PTc3 [#121] / r²SCAN / conventional cell volume 433.6 Å³ / number of atoms in the cell 32
Ta2O5 (ditantalum pentoxide) [#139] / GGA-PBE / conventional cell volume (14 atoms) 270.0 Å³